{"compound": "PdNiAs", "space_group": "P-62m", "method": "DFT (r2SCAN)", "volume of the unit cell (Z = 3) [Å³]": 124.0}
{"compound": "SnSr3Ge5P6", "space_group": "Cm", "method": "DFT (r2SCAN)", "volume of the unit cell (Z = 2) [Å³]": 687.9, "volume per atom [Å³]": 22.93}
{"compound": "Ir2Cr", "space_group": "Fmmm", "method": "DFT (PBEsol)", "remark": "doubtful: it relaxed to a cell whose proportions differ from the given one's by over 8%", "volume of the unit cell (Z = 4) [Å³]": 157.8}
{"compound": "AgYS2", "space_group": "C2/m", "method": "LAK", "volume of the unit cell (16 atoms) [Å³]": 394.9, "volume per atom [Å³]": 24.68}